When VSbO₄ in I4₁md, tetragonal is calculated with r²SCAN+U, the theoretical direct band gap is 1.30 eV.